Calculated properties

With r2SCAN+U, we obtain for trigonal AcNiRuO₆ (P312) a main component Vzz of the EFG tensor at Ni of 0.117 ×10²¹ V/m², an asymmetry parameter of the electric field gradient at Ni of 0.00, an unsigned quadrupole coupling constant (QCC) of Ni of 0.460 MHz, a highest Ni NQR frequency of 0.230 MHz, a main component Vzz of the EFG tensor at Ac of -36.0 ×10²¹ V/m² and an asymmetry parameter of the electric field gradient at Ac of 0.00.

Calculations on rhombohedral uranium monoantimonide (USb) (R3̄m) with r2SCAN+rVV10 yield a main component Vzz of the EFG tensor at Sb of -2.56 ×10²¹ V/m², an asymmetry parameter of the electric field gradient at Sb of 0.00, an unsigned quadrupole coupling constant (QCC) of Sb of 33.6 MHz and a highest Sb NQR frequency of 10.1 MHz.

With r2SCAN+U, we obtain for Cs9Fe2O8 (C2/c) a main component Vzz of the EFG tensor at Fe of 1.90 ×10²¹ V/m² and an asymmetry parameter of the electric field gradient at Fe of 0.79.

Calculations on hexagonal LaRh₆Ge₃Si (P6̄m2) with r²SCAN yield a main component Vzz of the EFG tensor at La of -4.47 ×10²¹ V/m², an asymmetry parameter of the electric field gradient at La of 0.00, an unsigned quadrupole coupling constant (QCC) of La of 22.3 MHz, a highest La NQR frequency of 4.78 MHz, a main component Vzz of the EFG tensor at Ge of 7.91 ×10²¹ V/m² and an asymmetry parameter of the electric field gradient at Ge of 0.25.

Calculations on orthorhombic La₂Au₄Al₃ (Cmce) with r²SCAN yield a main component Vzz of the EFG tensor at La of -3.39 ×10²¹ V/m², an unsigned quadrupole coupling constant (QCC) of La of 16.9 MHz and a highest La NQR frequency of 3.44 MHz.

With r2SCAN+rVV10, we obtain for tetragonal AgGaSnTe₄ (I4̄) a main component Vzz of the EFG tensor at Ag of 0.25 ×10²¹ V/m², an asymmetry parameter of the electric field gradient at Ag of 0.00, a main component Vzz of the EFG tensor at Ga of 1.62 ×10²¹ V/m², an asymmetry parameter of the electric field gradient at Ga of 0.00, an unsigned quadrupole coupling constant (QCC) of Ga of 6.71 MHz and a highest Ga NQR frequency of 3.36 MHz.

Calculations on monoclinic EuCr(PO₄)₂ (C2/c) with r2SCAN+U yield a main component Vzz of the EFG tensor at Cr of -5.04 ×10²¹ V/m², an asymmetry parameter of the electric field gradient at Cr of 0.62, an unsigned quadrupole coupling constant (QCC) of Cr of 18.3 MHz and a highest Cr NQR frequency of 9.71 MHz.

Calculations on hexagonal Th₃Ni₅ (P6̄2m) with r²SCAN yield a main component Vzz of the EFG tensor at Th of 10.6 ×10²¹ V/m², an asymmetry parameter of the electric field gradient at Th of 0.27, an unsigned quadrupole coupling constant (QCC) of Th of 799 MHz and a highest Th NQR frequency of 236 MHz.

Calculations on Cu3SiS4 (Pmn21) with r²SCAN yield a main component Vzz of the EFG tensor at Si of -0.21 ×10²¹ V/m² and an asymmetry parameter of the electric field gradient at Si of 0.27.

Calculations on C12H13NO5 (P21) with r2SCAN+rVV10 yield a main component Vzz of the EFG tensor at N of -9.47 ×10²¹ V/m², an asymmetry parameter of the electric field gradient at N of 0.34, an unsigned quadrupole coupling constant (QCC) of N of 4.68 MHz and a highest N NQR frequency of 3.91 MHz.

With r²SCAN, we obtain for cubic CaZrIr₄ (F4̄3m) a main component Vzz of the EFG tensor at Ca of 0.00 ×10²¹ V/m² and a main component Vzz of the EFG tensor at Zr of 0.00 ×10²¹ V/m².

With r²SCAN, we obtain for BaAl2SiS6 (P1) a main component Vzz of the EFG tensor at Ba of -1.62 ×10²¹ V/m², an asymmetry parameter of the electric field gradient at Ba of 0.95, an unsigned quadrupole coupling constant (QCC) of Ba of 9.24 MHz, a highest Ba NQR frequency of 5.27 MHz, a main component Vzz of the EFG tensor at Si of 0.63 ×10²¹ V/m² and an asymmetry parameter of the electric field gradient at Si of 0.32.

With r²SCAN, we obtain for Pt2InS3 (P-3m1) a main component Vzz of the EFG tensor at In of -8.01 ×10²¹ V/m², an asymmetry parameter of the electric field gradient at In of 0.00, an unsigned quadrupole coupling constant (QCC) of In of 149 MHz, a highest In NQR frequency of 24.9 MHz, a main component Vzz of the EFG tensor at S of -4.75 ×10²¹ V/m² and an asymmetry parameter of the electric field gradient at S of 0.47.

Calculations on orthorhombic TaPt₆Cu₅ (Cmmm) with r²SCAN yield a main component Vzz of the EFG tensor at Ta of -12.0 ×10²¹ V/m², an asymmetry parameter of the electric field gradient at Ta of 0.28, an unsigned quadrupole coupling constant (QCC) of Ta of 916 MHz and a highest Ta NQR frequency of 195 MHz.

Calculations on tetragonal MgNi₂Al₃ (P4/mmm) with r²SCAN yield a main component Vzz of the EFG tensor at Mg of -0.07 ×10²¹ V/m², an asymmetry parameter of the electric field gradient at Mg of 0.00, an unsigned quadrupole coupling constant (QCC) of Mg of 0.334 MHz, a highest Mg NQR frequency of 0.100 MHz and a main component Vzz of the EFG tensor at Ni of 0.04 ×10²¹ V/m².

With r²SCAN, we obtain for MnCo5 (Cmmm) a main component Vzz of the EFG tensor at Mn of -0.91 ×10²¹ V/m², an asymmetry parameter of the electric field gradient at Mn of 0.51, an unsigned quadrupole coupling constant (QCC) of Mn of 7.23 MHz and a highest Mn NQR frequency of 2.07 MHz.